{"compound": "Zn4Cd2S5Te", "space_group": "P3", "system": "-4.5% biaxial (0001) strain at constant perpendicular cell length", "method": "GW (G0W0 from HSE06)", "computed direct band gap [eV]": 3.221}
{"compound": "SnHf4S3Se7", "space_group": "P3m1", "system": "under uniaxial strain of -0.8% in the [1-100] direction", "method": "BEEF-vdW", "computed direct band gap [eV]": 1.036}